crystal, symmetry, system, functional, remark, result
orthorhombic In2BaSe4, "Fddd, orthorhombic", "H at an interstitial site (H_i), in the growth limit that most favours this defect", r²SCAN+rVV10 with HSE06 band edges, -, formation energy at the VBM for charge state +1 0.23 eV; formation energy at the VBM for charge state -1 3.56 eV
orthorhombic ordered W0.25Mo0.75N, "Pmm2, orthorhombic", -, hybrid DFT (HSE06), doubtful: it includes the strain energy of another functional's geometry, ΔE_f -0.20 eV/atom
monoclinic ordered MgI1.5Br0.5, "C2/m, monoclinic", -, r²SCAN+rVV10, -, mean atoms-in-molecules (AIM) basin volume for Mg 6.3 Å³; mean atoms-in-molecules (AIM) basin volume for I 47.6 Å³; mean atoms-in-molecules (AIM) basin volume for Br 40.2 Å³
"monoclinic CoGe (100) with a tetragonal Sn (110) overlayer, fit 4", -, -, r²SCAN+rVV10, -, interfacial work of separation 1.95 J m⁻²; shortest film–substrate distance 2.49 Å; contact potential difference Φ(film) − Φ(substrate) -0.140 eV
orthorhombic ZnCe2BaN4, "Cmcm, orthorhombic", -, r²SCAN with spin–orbit coupling, -, spin splitting of the valence band 0.00 meV; k-linear spin-splitting coefficient of the valence band 0.00 eV Å; conduction-band spin splitting Δ_c 0.00 meV; conduction-band spin-splitting coefficient α 0.00 eV Å
monoclinic Zn4PbS3Se2, "C2/m, monoclinic", -, PET-MAD-S 1.6 (machine-learned potential), -, incompressibility 57 GPa
δ-aluminium hydroxide, -, at T = 300 K, DFT (r2SCAN), -, κ-weighted median phonon speed 5.2 km s⁻¹
Sn2O(CN2), Pccn, -, DFT (r2SCAN), -, theoretical E_g 1.58 eV
monoclinic HfCoTlS3, "P2_1/m, monoclinic", -, DFT (r2SCAN), -, absolute local spin moment on Co including SOC 1.72 μ_B
monoclinic AuK4Br2Cl, "P2/m, monoclinic", -, r²SCAN+rVV10, -, V/N 34.0 Å³/atom
Ba2NbVO6, I4/mmm, -, r²SCAN+U and HSE06, -, ε_∞ 5.08; ionic dielectric constant 29.4; refr. index 2.25; optical anisotropy Δn 0.039; R (below E_g) 0.148; high-frequency polarizability α_∞ 18.3 Å³ per formula unit
tetragonal Ag2CaSi2, "I4/mmm, tetragonal", -, DFT (r2SCAN), -, cell parameter a 4.252 Å; lattice parameter c 10.54 Å; theoretical density 5.439 g/cm^3; average nearest-neighbor distance 2.594 Å
orthorhombic Ni30BaN6, "Cmmm, orthorhombic", -, DFT (r2SCAN), -, ΔE_f 0.04 eV/atom
monoclinic SnZrNiS3, "P2_1/m, monoclinic", -, hybrid DFT (HSE06), -, theoretical E_g 0.76 eV
AgNiF3, Cmcm, at 300 K, r²SCAN+U, -, size of cubic forces relative to harmonic forces in per cent for classical thermal motion 23; percent of heat-carrying phonon scattering due to four-phonon processes 18; percentage of lattice thermal conductivity from wave-like tunnelling 11
elpasolite EuKCs2F6, -, -, hybrid DFT (HSE06), -, theoretical smallest direct gap 5.33 eV
fluorite-type Ga2Au, -, -, DFT (r2SCAN), -, average second-order on-site IFC of Au atoms 120 N/m; average second-order on-site IFC of Ga atoms 79 N/m
beta-ruthenium tetraphosphide, "P-1, triclinic", -, DFT (r2SCAN), -, max. phonon frequency 535 cm⁻¹; average phonon frequency 327 cm⁻¹; Debye temperature θ_D from the average phonon frequency 627 K; max. phononic bandgap width 0 cm⁻¹; ZPE 60.7 meV per atom; specific heat c_v at 298 K 0.446 J/g·K
orthorhombic CoNb5, "Cmmm, orthorhombic", -, DFT (r2SCAN), -, μ_0M_s 0.097 T; spin polarization at E_F 16 %
Y2Ga4Al3, Cmce, -, DFT (r2SCAN), -, imaginary part of the interband dielectric function at 3 eV 20; imaginary part of the interband dielectric function at 5 eV 6.6
triclinic C12H16N6O20Zn, "P-1, triclinic", -, r²SCAN+rVV10 shifted to the HSE06 gap, -, long-wavelength refractive index 1.89; ε_∞ 3.59; refractive index at 589 nm 2.05; Δn (long-wavelength limit) 0.615; double refraction for 589 nm light 0.801; Abbe coefficient 4.6
Na3CePu2Se6, C2/m, -, r²SCAN+rVV10, -, formation energy relative to the convex hull 0.0 meV per atom; cohesive energy per atom 4.44 eV/atom; theoretical density 6.06 g/cm^3; ΔE_f with SOC -1.811 eV/atom
C8H17N5O5Zn, C2, -, r²SCAN+rVV10, -, hole mass along the b-axis 3.1 m_0; hole eff. mass (16° from [10−1]) 8.3 m_0
monoclinic C9H18N2O4, "P2_1, monoclinic", -, r²SCAN+rVV10, -, H–O nearest-neighbor distance 1.00 Å; H–N nearest-neighbor distance 1.02 Å; C–H nearest-neighbor distance 1.09 Å; C–O nearest-neighbor distance 1.23 Å